Computed values

Within r²SCAN+rVV10, BaCaTi2O6 in I4mm, #107 is found to have a conventional cell volume of 245.2 Å³ and a number of formula units Z of 2.
wurtzite gallium phosphide was studied in GGA-PBE, where its conventional cell volume equals 85.10 Å³, its number of atoms in the cell equals 4 and its volume per atom equals 21.28 Å³.
Within PBE+U, Sr5Co2CrO10 in Cm, #8 is found to have a conventional cell volume of 519.1 Å³, a number of atoms in the cell of 36 and a volume per atom of 14.42 Å³.
Within PET-OMAD-S+D3(BJ) (machine-learned potential), BTe3O3F15 in P63/m, #176 is found to have a conventional cell volume of 671.1 Å³ and a number of formula units Z of 2.
BaPbTi2O6 in I4mm, #107 was studied in r²SCANh, where its conventional cell volume (Z = 2) equals 259.0 Å³.
Within HSE06+D3(BJ), Hf2S4Br3Cl in P1, #1 is found to have a conventional cell volume of 243.0 Å³ and a number of formula units Z of 1.
Within r²SCAN, Hg3Pb in Pm-3m is found to have a conventional cell volume (4 atoms) of 104.7 Å³ and a volume per atom of 26.18 Å³.
ScPd in Pm-3m was studied in revPBE, where its conventional cell volume equals 37.22 Å³, its number of atoms in the cell equals 2 and its volume per atom equals 18.61 Å³.
Rb2KHTe in P4/mmm was studied in r²SCAN+rVV10, where its conventional cell volume (5 atoms) equals 163.6 Å³.
Within r²SCAN+SOC, HfV3Al2C2 in P3m1, #156 is found to have a conventional cell volume of 103.6 Å³ and a number of formula units Z of 1.
PtAu2Zn in Cmm2, #35 was studied in HSE, where its conventional cell volume (Z = 2) equals 128.0 Å³.
Within SevenNet-l3i5 (machine-learned potential), Ti8ZnPt3 in C2/m, #12 is found to have a conventional cell volume of 384.6 Å³ and a number of atoms in the cell of 24.
Within GGA-PBEsol, MgCdHgTe3 in C2221, #20 is found to have a conventional cell volume of 817.4 Å³ and a number of formula units Z of 4.
Pd2AgCu3 in P4/mmm, #123 was studied in r²SCAN+SOC, where its conventional cell volume equals 81.41 Å³ and its number of atoms in the cell equals 6.
BaLaPd2As2 in P-3m1, #164 was studied in PET-OMat-S (machine-learned potential), where its conventional cell volume equals 148.7 Å³ and its number of atoms in the cell equals 6.
Rh4Cu2Ag3 in Immm was studied in r²SCAN, where its conventional cell volume (18 atoms) equals 260.9 Å³.
MgCd2WO6 in C2/m was studied in HSEsol, where its conventional cell volume equals 224.4 Å³ and its number of atoms in the cell equals 20.
Within MACE-MPA-0+D3(BJ) (machine-learned potential), Ag2SeS3Ta2O14 in Pm, #6 is found to have a conventional cell volume of 317.8 Å³ and a number of formula units Z of 1.
Er8CoGa3 in P63mc was studied in GGA-PBE, where its conventional cell volume (24 atoms) equals 585.4 Å³ and its volume per atom equals 24.39 Å³.
GaB2As2Sb in Imm2 was studied in GGA-PBEsol, where its conventional cell volume equals 210.2 Å³, its number of atoms in the cell equals 12 and its volume per atom equals 17.52 Å³.
Within r²SCAN, Mg5PdAu2Sn2 in P4/mbm, #127 is found to have a conventional cell volume of 406.0 Å³ and a number of atoms in the cell of 20.
Within r²SCAN0, wurtzite mercury telluride in P63mc, #186 is found to have a conventional cell volume of 138.1 Å³, a number of atoms in the cell of 4 and a volume per atom of 34.53 Å³.
Within LDA, Nb3Ag in Fm-3m, #225 is found to have a conventional cell volume (Z = 4) of 273.4 Å³ and a volume per atom of 17.09 Å³.
C3Si in R3m, #160 was studied in GFN1-xTB (tight binding), where its conventional cell volume (hexagonal axes, Z = 3) equals 99.61 Å³ and its volume per atom equals 8.300 Å³.